Calculated properties

formula & space group & theory & remark & result \\
\hline
NaMoO3 & P-1 & r2SCAN+U & - & cell volume V 227.4 Å³; number of atoms in the cell 20 \\
tetragonal NiO & No. 136 & rigid-ion Morse (force field) & - & cell volume V (8 atoms) 99.00 Å³; volume per atom 12.38 Å³ \\
hexagonal Ga2AlN3 & No. 186 & PET-OMAD-S+D3(BJ) (machine-learned potential) & - & cell volume V (12 atoms) 130.7 Å³ \\
tetragonal TiTaRuCo & No. 99 & r2SCAN meta-GGA & - & cell volume V 58.37 Å³; number of formula units Z 1; volume per atom 14.59 Å³ \\
tetragonal Ti3CuZn2 & No. 123 & r2SCAN meta-GGA & - & cell volume V 88.95 Å³; number of atoms in the cell 6 \\
orthorhombic ReVS3Te & No. 31 & PBE+D3(BJ) & - & cell volume V 219.0 Å³; number of formula units Z 2 \\
monoclinic HfCo2PdSi4 & No. 6 & SevenNet-0 (machine-learned potential) & - & cell volume V 110.9 Å³; number of atoms in the cell 8 \\
cubic ErInCu4 & No. 216 & SevenNet-0 (machine-learned potential) & - & cell volume V 374.3 Å³; number of formula units Z 4 \\
monoclinic Sc3GaSe4Te2 & No. 5 & DFT (PBEsol) & - & cell volume V (20 atoms) 514.4 Å³; volume per atom 25.72 Å³ \\
trigonal CuAsSe & No. 164 & r2SCAN meta-GGA & - & cell volume V (6 atoms) 128.8 Å³ \\
monoclinic Li3ScTiV3Co5Ge5 & No. 8 & r2SCAN+rVV10 & - & cell volume V (36 atoms) 454.7 Å³; volume per atom 12.63 Å³ \\
orthorhombic GaAl2N3 & No. 71 & PET-MAD-S 1.6 (machine-learned potential) & - & cell volume V 103.4 Å³; number of formula units Z 2 \\
tetragonal Au2CuZrTe4 & No. 121 & r2SCAN meta-GGA & - & cell volume V 486.8 Å³; number of formula units Z 2; volume per atom 30.43 Å³ \\
orthorhombic CaNi2O(PO4)2 & No. 62 & r2SCAN+U & - & cell volume V (Z = 4) 633.9 Å³ \\
rhombohedral MgNi3Sn3 & No. 148 & r2SCAN meta-GGA & - & cell volume V (hexagonal axes) 753.1 Å³; number of atoms in the cell 42; volume per atom 17.93 Å³ \\
tetragonal CoCuAl4 & No. 123 & PET-OMat-S (machine-learned potential) & - & cell volume V 93.96 Å³; number of formula units Z 1 \\
monoclinic ErCl3 & No. 12 & SCAN & - & cell volume V 485.9 Å³; number of formula units Z 4; volume per atom 30.37 Å³ \\
orthorhombic SOCl2 & No. 62 & r2SCAN+D4 & - & cell volume V (16 atoms) 377.8 Å³; volume per atom 23.61 Å³ \\
monoclinic CrTiSiO5 & No. 5 & r2SCAN+U & - & cell volume V (Z = 4) 361.3 Å³ \\
triclinic CdReCO6 & No. 2 & r2SCAN meta-GGA & - & cell volume V 309.8 Å³; number of atoms in the cell 18 \\
orthorhombic ScWO4 & No. 65 & PET-OMat-S (machine-learned potential) & doubtful: it relaxed to a cell whose proportions differ from the given one's by over 8% & cell volume V 146.2 Å³; number of atoms in the cell 12; volume per atom 12.18 Å³ \\
orthorhombic HHgOF & No. 62 & HSE06 hybrid DFT & - & cell volume V (16 atoms) 214.5 Å³ \\
tetragonal TiTa2Cr & No. 123 & revTPSS & - & cell volume V 63.08 Å³; number of formula units Z 1 \\
hexagonal VWIr6 & No. 187 & r2SCAN meta-GGA & - & cell volume V 113.0 Å³; number of formula units Z 1 \\